{"compound": "Rh3PdSn4", "space_group": "Pm, no. 6", "method": "DFT (r2SCAN)", "⟨V_Bader⟩(Rh) [Å³]": 19.2, "⟨V_Bader⟩(Pd) [Å³]": 19.2, "⟨V_Bader⟩(Sn) [Å³]": 18.5}
{"compound": "Sr2PdHfO6", "space_group": "P21/c", "method": "DFT (r2SCAN)", "⟨V_Bader⟩(Sr) [Å³]": 15.9, "⟨V_Bader⟩(Pd) [Å³]": 10.5, "⟨V_Bader⟩(Hf) [Å³]": 9.6, "⟨V_Bader⟩(O) [Å³]": 12.7}
{"compound": "Ta2Nb2Mn", "space_group": "I4/mmm, no. 139", "method": "DFT (r2SCAN)", "⟨V_Bader⟩(Ta) [Å³]": 16.9, "⟨V_Bader⟩(Nb) [Å³]": 16.8, "⟨V_Bader⟩(Mn) [Å³]": 14.7}
{"compound": "K4AgF5", "space_group": "I4/m, no. 87", "method": "DFT (r2SCAN)", "⟨V_Bader⟩(K) [Å³]": 18.9, "⟨V_Bader⟩(Ag) [Å³]": 21.2, "⟨V_Bader⟩(F) [Å³]": 16.4}